Calculations on Ca2CoSi2O7 [P-421m] with derived from displacements and Berry phases for the dielectric response (r2SCAN+U) yield an average polar-mode frequency ⟨ω⟩ of 131 cm^-1.